Computed values

Calculations on the strontium magnesium iron oxide SrMg14FeO16 [Pmmm] (T = 300 K) with r2SCAN+U yield a phonon thermal conductivity along the a axis of 2.6 W m-1 K-1, a lattice thermal conductivity along the b axis of 3.7 W m-1 K-1 and a lattice thermal conductivity κl in the c direction of 2.4 W m-1 K-1.